Computed values

| crystal | space group | case | theory | result |
|---|---|---|---|---|
| CsLuO₂ | P6₃/mmc | in the RbLuO₂ lattice | r2SCAN+D3(BJ)-ATM | lowest zone-centre optic mode frequency (negative when imaginary) 44.98 cm⁻¹; average high-frequency dielectric constant 4.098; directionally averaged long-wavelength refractive index 2.024; optical anisotropy Δn (ne − no) -0.059 |
| RhIn₂ | P4/mmm | in the CoIn₂ lattice | BEEF-vdW | lowest zone-centre optic mode frequency (negative when imaginary) 93.59 cm⁻¹ |
| NbAu | Cmme | - | DFT-LDA | lowest zone-centre optic mode frequency (negative when imaginary) 42.02 cm⁻¹ |
| VWSe₂Te₂ | P3m1 | - | rVV10 | lowest zone-centre optic mode frequency (negative when imaginary) 21.52 cm⁻¹ |